AgO in C2/m by r²SCAN → total spin moment 0.00 μB/formula unit
Li$_{2}$Cu$_{2}$O$_{3}$ in C2 by r²SCAN → total spin moment 0.00 μB/formula unit